Q: What does DFT (r2SCAN) give for cubic zinc peroxide?
A: The unit cell volume is 115.7 Å³ and the number of formula units Z is 4.

Q: What does DFT (r2SCAN) give for tantalum phosphide (I41md)?
A: The unit cell volume is 125.8 Å³ and the number of formula units Z is 4.